First-principles data

crystal & space group & method & remark & result \\
\hline
CaMgTe2 & I-42d & HSE06 & - & magnetic moment 0.00 μB/formula unit \\
EuZn2P2 & P-3m1, no. 164 & PBE & - & net moment per formula unit 7.0 μB \\
Rb6Pb2EuTe6 & R-3, no. 148 & PBE & - & total spin moment 6.99 μB/formula unit \\
Al7Ge33 & P-3, no. 147 & r²SCAN & - & magnetic moment 0.00 μB per formula unit \\
L10 PtMn & - & RPBE & - & net magnetic moment 0.00 μB per formula unit \\
MnSn7O16 & Immm, no. 71 & r2SCANh & - & magnetic moment 0.00 μB per formula unit \\
NiPb2Bi4 & I4/mmm, no. 139 & r²SCAN & - & net magnetic moment 0.00 μB/formula unit \\
YFeNi2Pt2 & Amm2 & PBEsol & another spin order may be lower & net moment per formula unit 3.50 μB \\